Ba3CaAg2 (C2/m)
functional: DFT-r2SCAN
formation energy: -0.18 eV per atom

CuTa$_2$O$_6$ (copper(II) tantalate) (Pmmm)
functional: r²SCAN+U
nearest neighbours (Ta–O): 1.92 Å
nearest neighbours (Cu–O): 1.96 Å

a-In$_{0.47}$Sn$_{0.31}$Ga$_{0.22}$O$_{1.655}$
functional: r²SCAN with HSE06's shift
remark: a learned potential made the glass
refractive index at 633 nm: 2.081

Ge$_4$S$_7$O (P1)
functional: DFT-PBEsol
volume: 22.4 Å³ per atom

Na$_3$AlCr$_2$Se$_6$ (C2/m)
functional: DFT-r2SCAN
electron mass (at 14° from a): 1.1 m_e
electron mass (along b): 1.1 m_e
electron mass (at 14° from the normal to the ab plane): 1.6 m_e

Na$_4$Ni$_7$(PO$_4$)$_6$ (Cm)
functional: r²SCAN+U
elastic constant (C44): 25.4 GPa
elastic constant (C55): 32.7 GPa
elastic constant (C66): 51.8 GPa
elastic constant (C15): -13.9 GPa
elastic constant (C25): -2.3 GPa
elastic constant (C35): -19.7 GPa

La2USe5 (Pnma)
functional: r²SCAN+rVV10 shifted to the HSE06 gap
calculated onset above band gap: 0.02 eV
onset of direct absorption at 10 per μm: 2.84 eV
direct absorption at 589 nm: 3.4 per μm
efficiency of an ideal solar cell 0.5 μm thick by direct absorption: 28.0 %

CoNi2Zn2P2S2 (Pmm2)
functional: r²SCAN+rVV10
largest atomic moment: 1.56 μB
magnetisation: 0.00 T
size of the spin polarisation at Fermi level: 0.00 %
lead of parallel spins over the best other order: -25 meV per magnetic atom

ScPdPt (Cmcm)
functional: DFT-r2SCAN
mean Bader charge (Sc): 1.71 e
mean Bader charge (Pd): -0.45 e
mean Bader charge (Pt): -1.26 e

rhombohedral BiI$_3$(0001)/tetragonal CaWO$_4$(112)
functional: r²SCAN+rVV10
work of separation: 0.24 J/m²
shortest distance across: 3.08 Å
interface dipole: -0.38 eV

MgCd$_2$S$_2$Te (P3m1), +3% biaxial strain in the (0001) plane
functional: DFT-HSE06
calculated band gap: 1.18 eV

Y2Mg3Cu9 (C222)
functional: DFT-r2SCAN
interband ε2 (3 eV): 11
interband ε2 (5 eV): 5.1